First-principles data

r2SCAN meta-GGA predicts that O 1s in YAG (yttrium aluminium garnet) (reference: IrO2, in space group 136) has a binding energy from the valence band top of 528.08 eV, a binding energy shift of -1.92 eV, an initial state part of the shift of -4.27 eV and a screening part of the shift of 2.35 eV. r2SCAN meta-GGA predicts that CuBaF4 in Cmc2_1 has a mean on site force constant (Ba) of 88 N/m, a mean on site force constant (Cu) of 258 N/m and a mean on site force constant (F) of 91 N/m. DFT (PBEsol) gives Zr4CN2 in I-4m2 a density of states within about 0.4 eV of the Fermi level of 0.516 states/eV per atom. r2SCAN meta-GGA gives TaCuTe2 in P2_1/m a states at Fermi level with spin-orbit coupling of 0.30 per eV per atom. r2SCAN meta-GGA gives Pt3La4Si in Pmm2 a plasma frequency of 3.44 eV, a rms Fermi velocity of 4.20 ×10⁵ m/s, a resistivity times mean free path of 18.7 ×10⁻¹⁶ Ω m², a lowest plasma frequency of 1.81 eV, a highest plasma frequency of 4.33 eV and a resistivity times mean free path along best axis of 12.6 ×10⁻¹⁶ Ω m². HSE06 hybrid DFT gives ordered In0.8Ga0.2P0.2Sb0.8 (010) in Cm (8.9 Å film) a computed smallest direct gap of 1.515 eV. r2SCAN meta-GGA gives TaFrN2 in Fd-3m an energy above hull of 0.0 meV/atom, a density of 8.10 g/cm³ and a formation energy with spin-orbit coupling of -1.082 eV/atom. r2SCAN meta-GGA gives inverse Heusler AlCuFe2 a volume of 12 Å³/atom. HSE06 hybrid DFT predicts that a Ga vacancy in GaMg2AgS4 in I-42m (remark: further charges may be stable) has a transition level above valence band (0/-1) of 1.40 eV, a transition level below conduction band (0/-1) of 1.87 eV, a transition level above valence band (-1/-3) of 2.43 eV and a transition level below conduction band (-1/-3) of 0.84 eV. v2-sregTM gives the (010) surface of FeRhS4 in P21/c (11.0 Å film) a magnetic moment of 0.2 μB/atom. r2SCAN meta-GGA gives AlMg14Sb in Amm2 a field gradient Vzz (Al) of 2.33 ×10²¹ V/m², a field gradient's asymmetry (Al) of 0.06, a quadrupole coupling size (Al) of 8.25 MHz, a highest NQR line (Al) of 2.47 MHz, a field gradient Vzz (Sb) of -4.75 ×10²¹ V/m² and a field gradient's asymmetry (Sb) of 0.54. r2SCAN meta-GGA predicts that Ni3Fe2 in R-3m has an elastic constant (C11) of 328 GPa, an elastic constant (C12) of 134 GPa, an elastic constant (C13) of 112 GPa, an elastic constant (C33) of 387 GPa, an elastic constant (C44) of 57.7 GPa and an elastic constant (C14) of -37.8 GPa.